{"compound": "Ta4InSnC2", "space_group": "P-6m2, No. 187", "method": "DFT (r2SCAN)", "Fermi-level density of states [per eV per atom]": 0.40}
{"compound": "ScHf2Zr", "space_group": "R3m, No. 160", "method": "DFT (r2SCAN)", "number of 3d electrons per scandium atom in filled states": 1.8, "normalized first moment of the occupied Sc 3d projected density of states about E_F [eV]": -1.00, "number of 5d electrons per hafnium atom in filled states": 3.1, "normalized first moment of the occupied Hf 5d projected density of states about E_F [eV]": -1.36, "number of 4d electrons per zirconium atom in filled states": 3.1, "normalized first moment of the occupied Zr 4d projected density of states about E_F [eV]": -1.51}
{"compound": "C6H6ClNO2S", "space_group": "Cc, No. 9", "method": "r2SCAN+rVV10", "number of 2p electrons per carbon atom in filled states": 2.8, "mean energy of the filled carbon 2p states measured from the valence band edge [eV]": -4.16, "number of 1s electrons per hydrogen atom in filled states": 0.6, "mean energy of the filled hydrogen 1s states measured from the valence band edge [eV]": -5.77, "number of 2p electrons per oxygen atom in filled states": 4.8, "mean energy of the filled oxygen 2p states measured from the valence band edge [eV]": -3.13}
{"compound": "ScZr4As5", "space_group": "Immm", "method": "DFT (r2SCAN)", "unscreened plasma energy of the conduction electrons [eV]": 4.84, "smallest eigenvalue of the unscreened plasma frequency tensor [eV]": 4.12, "lowest plasmon excitation energy [eV]": 18.28, "solar absorptivity of the opaque material [%]": 48, "T_lum (film thickness 10 nm) [%]": 39, "hyperbolic bandwidth [eV]": 0.00}
{"compound": "HgCo2S4", "space_group": "Fd-3m, No. 227", "method": "DFT (r2SCAN)", "volume per atom [A^3/atom]": 17.1}
{"compound": "ErPSe4", "space_group": "P-1, No. 2", "method": "r2SCAN+rVV10", "electron effective mass m* (in-plane) [m₀]": 0.56, "electron density-of-states effective mass [m₀]": 1.2, "N_c at 300 K [cm^-3]": 3.5e+19, "energy distance from the lowest conduction band to the next [eV]": 0.61, "effective mass of holes [m₀]": 1.5, "hole effective mass parallel to the layers [m₀]": 1.4}
{"compound": "Mo2O5", "space_group": "I-4, No. 82", "method": "DFT (r2SCAN)", "volume per atom [A^3/atom]": 13.1}
{"compound": "SrCd2SnSi", "space_group": "I4mm, No. 107", "method": "hybrid DFT (HSE06)", "lowest ω_opt(Γ) (< 0 if imaginary) [cm-1]": -53.12}
{"compound": "Nd3UO6Cl3", "space_group": "P63/m", "system": "at 600 K", "method": "DFT (r2SCAN)", "single-grain lattice thermal conductivity κ_l (a axis, 100 nm grain) [W/(m K)]": 0.73, "b-axis lattice thermal conductivity of a single 100 nm grain [W/(m K)]": 0.73, "lattice contribution to the thermal conductivity along c within one grain of size 100 nm [W/(m K)]": 1.5}
{"compound": "BaLaO2I", "space_group": "P21/m, No. 11", "method": "r2SCAN+rVV10", "average partial charge on barium by Bader partitioning [e]": 1.51, "average partial charge on lanthanum by Bader partitioning [e]": 2.02, "average partial charge on oxygen by Bader partitioning [e]": -1.37, "average partial charge on iodine by Bader partitioning [e]": -0.78}
{"compound": "ScF3", "space_group": "Pm-3m, No. 221", "system": "holes in the valence band", "method": "HSE06+SOC", "highest power factor normalised by the relaxation time at 300 K [×10¹⁰ W/(m K² s)]": 37, "highest power factor normalised by the relaxation time at 600 K [×10¹⁰ W/(m K² s)]": 56, "highest power factor normalised by the relaxation time at 900 K [×10¹⁰ W/(m K² s)]": 65}
{"compound": "Sm3Mg4Ga4", "space_group": "Immm, No. 71", "method": "r2SCAN, quasi-harmonic to first order", "mean linear thermal expansion coefficient at 300 K from r2SCAN [ppm/°C]": 14.45, "average linear thermal expansion coefficient from 300 to 1000 K calculated with r2SCAN [ppm/°C]": 15.1, "r2SCAN-calculated mean Grüneisen constant at 300 K": 1.47, "(∂P/∂T)_V at 300 K (r2SCAN) [MPa/K]": 2.58}
{"compound": "Sc2Mo2Ge2C", "space_group": "C2/m, No. 12", "method": "DFT (r2SCAN)", "zz component of the Sc electric-field-gradient tensor in its principal axis system [×10²¹ V/m²]": 1.78, "scandium electric field gradient (EFG) asymmetry parameter": 0.53, "abs(C_Q) for Sc [MHz]": 9.46, "position of the highest-frequency peak in the scandium NQR spectrum [MHz]": 1.97, "zz component of the Mo electric-field-gradient tensor in its principal axis system [×10²¹ V/m²]": -12.4, "molybdenum electric field gradient (EFG) asymmetry parameter": 0.14}
{"compound": "BaZnS2O8", "space_group": "P-3, No. 147", "method": "DFT (PBEsol)", "Debye temperature derived from elastic moduli [K]": 377.2}
{"compound": "Y6GeTe5", "space_group": "C2/m, No. 12", "method": "r2SCAN+rVV10", "number of 4d electrons per yttrium atom in filled states": 2.2, "number of 4s electrons per germanium atom in filled states": 1.3, "normalized first moment of the occupied Ge 4s projected density of states about E_F [eV]": -8.81, "number of 4p electrons per germanium atom in filled states": 3.2, "normalized first moment of the occupied Ge 4p projected density of states about E_F [eV]": -2.36, "number of 5s electrons per tellurium atom in filled states": 1.6}
{"compound": "RbInS2", "space_group": "I4/mcm, No. 140", "system": "temperature: 300 K", "method": "r2SCAN+rVV10", "third-order force as a percentage of the second-order force for classical thermal displacements": 21, "% of heat-carrying phonon scattering from 4ph processes": 12, "100 × κ_C/(κ_P + κ_C)": 3}
{"compound": "Co3Al", "space_group": "Pm-3m, No. 221", "method": "DFT (r2SCAN)", "dip position in the reflection spectrum [nm]": 540, "R_min at the reflectivity dip [%]": 48}
{"compound": "KNaTcBr6", "space_group": "P-31c, No. 163", "method": "r2SCAN+rVV10", "average partial charge on potassium by Bader partitioning [e]": 0.85, "average partial charge on sodium by Bader partitioning [e]": 0.87, "average partial charge on technetium by Bader partitioning [e]": 1.46, "average partial charge on bromine by Bader partitioning [e]": -0.53}
{"compound": "Ra2La2NiW2O12", "space_group": "R-3m, No. 166", "method": "r2SCAN+U", "Ni local moment [Bohr magnetons]": 1.70}
{"compound": "HoNi4As2", "space_group": "P42/mnm, No. 136", "method": "DFT (r2SCAN)", "electron-phonon resistivity at 300 K [micro-ohm cm]": 39.0}
{"compound": "InTaS3", "space_group": "Pnma, No. 62", "method": "r2SCAN+rVV10", "magnetization M [μB per atom]": 0.00}
{"compound": "Mn3Fe5", "space_group": "R32", "method": "LAK", "remark": "doubtful: it includes the strain energy of another functional's geometry", "mixing enthalpy (reference states: Mn and Fe, both in space group Pm-3n) [meV atom⁻¹]": -244.9}
{"compound": "MgZn4Te2Se3", "space_group": "P1, No. 1", "method": "DFT (PBEsol)", "static ε_r": 10.3}
{"compound": "Sc4OsGa3", "space_group": "P4/mmm", "system": "189Os Mössbauer spectrum", "method": "DFT (r2SCAN)", "osmium isomer shift δ_IS (rel. to Ir-189 source) [mm/s]": -0.91}